Computed values

According to r2SCAN, W₃O₈ [No. 55] has an average volume per atom of 13 Å³ per atom.

At the PBEsol level, ScPdAu₄ [No. 12] shows a min. optical phonon freq. at Γ (imag. as negative) of 69.50 cm^-1, an electron-phonon coupling constant λ of 0.237 and a mean free path of electrons at 300 K of 11.12 nm.

According to r2SCAN+rVV10, C₈H₇EuO₉S [No. 2] has an elastic constant C24 of 1.5 GPa, an elastic constant C25 of 4.3 GPa, an elastic constant C26 of 8.8 GPa, an elastic constant C34 of 0.7 GPa, an elastic constant C35 of 21.2 GPa and an elastic constant C36 of -0.1 GPa.

According to r2SCAN, BaNiIr₂ [No. 166] has a hyperbolic spectral bandwidth Δ(ħω) of 0.00 eV and an average interband dielectric loss factor ε″ over the 800–2500 nm band of 35.

At the r2SCAN+rVV10 level, BiOI(001) (P4/nmm)/CdTe(100) (F4̄3m) shows an interfacial work of separation of 0.194 J m-2 and a closest atomic contact across the interface of 3.47 Å.

According to r2SCAN+rVV10, Ba₉Bi₃N₂ [No. 164] has a Fermi-level DOS including spin-orbit effects of 0.52 per eV per atom.

At the r2SCAN+rVV10 level, C₂H₃O₇PU [No. 14] shows a Vzz at the U nucleus of 92.1 ×10²¹ V/m², a uranium electric field gradient (EFG) asymmetry parameter of 0.10, a Vzz at the P nucleus of 3.15 ×10²¹ V/m² and a phosphorus electric field gradient (EFG) asymmetry parameter of 0.63.

According to r2SCAN, As in dilute solid solution in alpha-pentatantalum trisilicide (remark: it replaces Si; with a chemical potential of -1.54 eV for the replaced atom) has a solution energy E_sol (elemental solute reference) of -0.82 eV.

According to HSE06, Sn on Ga's site next to a vacancy of As in zinc-blende GaAs [F-43m] (remark: Sn_Ga–v_As can rearrange into a lower defect) has a metastable (2+/+) charge transition level above the VBM of 0.76 eV, a metastable (2+/+) charge transition level below the CBM of 0.58 eV, a metastable (+/0) charge transition level above the VBM of 0.50 eV and a metastable (+/0) charge transition level below the CBM of 0.85 eV.

At the r2SCAN+rVV10 level, Al₃S₃I [No. 62] shows a calculated energy band gap of 2.1 eV.

According to r2SCAN+rVV10, C₁₄H₁₀ClNO₂ [No. 9] has a hole eff. mass (6° from [101̄]) of 12 m_e.

At the PET-MAD-S 1.6 (machine-learned potential) level, CuGa₃Sb₂Te₂ [No. 115] (remark: without LO-TO splitting) shows a highest Γ-point phonon frequency of 225 cm^-1.

At the HSE06 level, electrons trapped by the film itself in a-LaHfO (atomic ratio La:Hf:O = 18.2:18.2:63.6) (remark: this method missed its lab check; a learned potential made the glass; only 3 of 6 sites gave a value; often inside a band) shows a standard deviation of the vertical -1 → -2 trap level above the valence band edge, taken over sites of 0.15 eV.

At the r2SCAN level, Ca4AgIn3 [P4/mmm] shows a volume-normalized absorption cross section of a small nanosphere in water (400–700 nm) of 30 μm²/μm³ and a volume-normalized absorption cross section of a small nanosphere in water (700–1350 nm) of 5.7 μm²/μm³.

According to r2SCAN, Sr₂Pt₃Ge₅ [No. 72] has a L* of 77, a CIELAB red-green coordinate a* of 1, a colour coordinate b* of 5 and a C* (CIELAB color) of 5.

At the HSE06 level, ordered Sn₀.₅Si₀.₅N [No. 46] shows a calculated energy band gap of 1.2 eV.